DFT results

| formula | space group | theory | mean distance from Zn to its 12 nearest neighbours [Å] | mean distance from Cd to its 12 nearest neighbours [Å] |
|---|---|---|---|---|
| Rh3Pt6ZnCd2 | C2/m, monoclinic | r2SCAN meta-GGA | 2.757 | 2.791 |